First-principles data

Crystal, Space group, Case, Theory, Remark, Result, experimental value
glassy Si0.86Mg0.14O1.35N0.34, -, -, r2SCAN+rVV10, a learned potential made the glass, vibrational entropy at 300 K 1.59 k_B per atom; zero-point energy 103 meV/atom, -
Ni12Sc, No. 139, -, DFT (r2SCAN), -, energy above hull 55 meV/atom; cohesive energy 4.68 eV/atom; states at Fermi level 1.40 per eV per atom; unenhanced Sommerfeld coefficient 42.9 mJ/(mol K²); density 8.33 g/cm³, -
Ni2MgO4, No. 63, -, PBEsol+DMFT, -, electronic heat capacity coefficient γ 40.768 mJ/(mol K²), -
antiperovskite ZnMn3N, -, -, DFT (r2SCAN), -, vibrational entropy (50 K) 7.5 J/(mol K); vibrational entropy (100 K) 34.5 J/(mol K); vibrational entropy (200 K) 87.5 J/(mol K); vibrational entropy (298 K) 127.5 J/(mol K); vibrational entropy (600 K) 207.0 J/(mol K); vibrational entropy (1000 K) 269.0 J/(mol K), -
"glassy SiO2-Al2O3-HfO2 (26.6 mol% Al2O3 and 16.5 mol% HfO2, balance SiO2)", -, -, r2SCAN+rVV10, a learned potential made the glass, vibrational entropy at 300 K 1.78 k_B per atom; zero-point energy 94.0 meV/atom, -
BiPd6Sb, No. 51, -, DFT (r2SCAN), -, energy above hull 27 meV/atom; cohesive energy 3.98 eV/atom; states at Fermi level 0.51 per eV per atom; unenhanced Sommerfeld coefficient 9.68 mJ/(mol K²); density 12.02 g/cm³; formation energy with spin-orbit coupling -0.273 eV/atom, -
1T''-VTe2, C2/m, -, PBEsol+DMFT, -, electronic heat capacity coefficient γ 8.952 mJ/(mol K²), -
Ru4SrB4, No. 86, -, DFT (r2SCAN), -, energy above hull 32 meV/atom; cohesive energy 6.12 eV/atom; states at Fermi level 0.78 per eV per atom; unenhanced Sommerfeld coefficient 16.47 mJ/(mol K²); density 7.80 g/cm³, -
CuLa4Si3, No. 25, -, DFT (r2SCAN), -, energy above hull 61 meV/atom; cohesive energy 4.84 eV/atom; states at Fermi level 0.63 per eV per atom; unenhanced Sommerfeld coefficient 11.84 mJ/(mol K²); density 5.61 g/cm³, -
PtRh2, No. 71, -, PBEsol+DMFT, -, electronic heat capacity coefficient γ 12.750 mJ/(mol K²), -
Sn2Ti8Te, No. 12, -, DFT (r2SCAN), -, energy above hull 67 meV/atom; cohesive energy 4.55 eV/atom; states at Fermi level 0.53 per eV per atom; unenhanced Sommerfeld coefficient 13.8 mJ/(mol K²); density 6.17 g/cm³; formation energy with spin-orbit coupling -0.342 eV/atom, -
melt-quenched amorphous Ni80Ta9P6Al5, -, -, DFT (r2SCAN), a learned potential made the glass; some cells are partly ordered, vibrational entropy at 300 K 3.63 k_B per atom; zero-point energy 37.2 meV/atom, -
HfMnSr2S5, No. 36, -, DFT (r2SCAN), -, isochoric heat capacity (50 K) 63.0 J/(mol K); isochoric heat capacity (100 K) 132.3 J/(mol K); isochoric heat capacity (200 K) 190.8 J/(mol K); isochoric heat capacity (298 K) 207.9 J/(mol K); isochoric heat capacity (600 K) 220.5 J/(mol K); isochoric heat capacity (1000 K) 223.2 J/(mol K), -
Zr3CoSi2, Pnma, -, DFT (r2SCAN), -, energy above hull 49 meV/atom; cohesive energy 5.96 eV/atom; states at Fermi level 0.54 per eV per atom; unenhanced Sommerfeld coefficient 7.68 mJ/(mol K²); density 6.06 g/cm³, -
Cu4WO5, Cm, -, "PET-MAD, harmonic, at constant volume, on a structure that the potential relaxed and DFT didn't", -, harmonic heat capacity at 298 K by a learned potential 197 J/(mol K), -
Mg2La, No. 194, -, DFT (r2SCAN), -, superconducting gap 0.53 meV; gap spread 23 %; London penetration depth 110 nm; coherence length 56 nm; Sommerfeld coefficient with phonon enhancement 13 mJ/(K² mol of formula units); states of both spins at Fermi level 0.99 per eV per atom, Mg2La (Fd-3m): Sommerfeld coefficient 12.69 mJ/(mol K²)
K2Pu2TiS6, C2/m, -, r2SCAN+rVV10, -, energy above hull 48 meV/atom; cohesive energy 4.77 eV/atom; states at Fermi level 0.02 per eV per atom; unenhanced Sommerfeld coefficient 0.7 mJ/(mol K²); density 4.60 g/cm³; formation energy with spin-orbit coupling -1.799 eV/atom, -
PtRu3, No. 139, -, PBEsol+DMFT, -, electronic heat capacity coefficient γ 11.292 mJ/(mol K²), -
Sr3BaS4, No. 123, -, PET-OMAD-S (machine-learned potential), -, entropy at 298.15 K 290.88 J/(mol K), -
Mn6Ti3ZrSi2, No. 156, "double counting: fixed, bands: pbesol, kelvin: 600", PBEsol+DMFT at 600 K with a fixed double counting, -, "magnetic ions' share of the states at the poorer edge of the gap by DMFT, taken as 0 if there is no gap or a wide band sets it 0.00 %; electronic heat capacity coefficient by DMFT 62 mJ/(mol K²)", -
Zr2PdAu3Al2, P3m1, -, PBEsol+DMFT, -, electronic heat capacity coefficient γ 10.304 mJ/(mol K²), -
ZnCuTi4N2, No. 187, -, DFT (r2SCAN), -, energy above hull 79 meV/atom; cohesive energy 5.27 eV/atom; states at Fermi level 0.49 per eV per atom; unenhanced Sommerfeld coefficient 9.20 mJ/(mol K²); density 5.69 g/cm³, -
Co3Fe, No. 123, -, DFT (r2SCAN), -, isochoric heat capacity (50 K) 11.6 J/(mol K); isochoric heat capacity (100 K) 47.6 J/(mol K); isochoric heat capacity (200 K) 80.8 J/(mol K); isochoric heat capacity (298 K) 90.4 J/(mol K); isochoric heat capacity (600 K) 97.2 J/(mol K); isochoric heat capacity (1000 K) 98.8 J/(mol K), -
CuZr2O5, Cmmm, -, "PET-OMat, harmonic, on a structure that the potential relaxed and DFT didn't", -, ratio of the lowest phonon gap's upper edge to its lower (1 if there is no gap) by a learned potential 1; zero-point energy by a learned potential 59.8 meV per atom; vibrational entropy at 298 K by a learned potential 174.4 J/(mol K), -